[r²SCAN] intermetallic Sc5Ru2 (space group C2/c, #15), 99Ru Mössbauer resonance: δ(Ru) relative to metallic Ru = 0.38 mm/s, Ru Mössbauer quadrupole coupling constant e²qQ = 0.49 mm/s, ruthenium electric field gradient (V_zz) = 6.37 ×10²¹ V/m², Ru quadrupolar asymmetry parameter η_Q = 0.25
[HSE] PtNi2Cu2Al5 (space group P4mm): formation enthalpy = -0.59 eV/atom
[r2SCAN+U with the gap of HSE06, with independent particles] TiVO4 (space group C2221): 365 nm k value of the film = 0.25, thin-film refractive index (n) at λ = 365 nm = 2.66
[r²SCAN] (NbxSb1−x)2O5 (x = 0.25) (space group C2/c, #15), random solid solution: E_mix = -10.2 meV per atom, ΔH_mix/[x(1 − x)] = -0.191 eV per shared site, D_calc = 6.29 g/cc, V/V_Vegard − 1 = -0.1 %
[HSE] FeTa2O6 (space group P42/mnm): maximum absolute local magnetic moment on Fe (atomic-sphere integration) = 3.50 μ_B; vs measured: ordered moment 4.08 μB (for Fe)
[r²SCAN] Ca4Al3Si (calcium aluminum silicide) (space group Pmm2, #25): real relative permittivity (n² − k²) at 633 nm = -4.2, imaginary relative permittivity (2nk) at 633 nm = 18
[r2SCAN+rVV10] Heusler InNi2Mg: DOS near E_F (about ±0.2 eV) = 0.584 states/eV per atom, mean magnitude of the group velocity on the Fermi surface = 5.792 10⁵ m/s, directionally averaged bare plasma frequency = 6.662 eV, mean ρ_0 × λ over crystal directions = 7.536 10⁻¹⁶ Ω m²
[TM] Fe2HfSi2 (iron hafnium silicide) (space group Pbcm, #57), (010) surface plane, slab thickness = 3.5 Å (remark: doubtful): DOS near E_F (about ±0.2 eV) = 0.713 states/eV per atom, spin polarization near the Fermi level = -7.58 %, maximum spin magnetic moment on a single atom = 1.762 μ_B